First-principles data

| Formula | Space group | System | Method | Lattice thermal conductivity along the a axis within a single 100 nm grain [W/mK] | Intragranular κ_lat along the b axis (grain size 100 nm) [W/mK] | Single-grain lattice thermal conductivity κ_l (c axis, 100 nm grain) [W/mK] |
|---|---|---|---|---|---|---|
| CaAl2S4 | Pnma | at 600 K | r2SCAN meta-GGA | 1.4 | 1.8 | 2.0 |
| orpiment (As2S3) | P2_1/c | at 300 K | r2SCAN+rVV10 | 2.3 | 0.69 | 4.4 |
| Ba2Si3O8 | P2_1 | at 600 K | r2SCAN meta-GGA | 0.97 | 1.5 | 0.89 |
| trirutile CoTa2O6 | - | at 600 K | r2SCAN+U | 2.9 | 2.9 | 2.6 |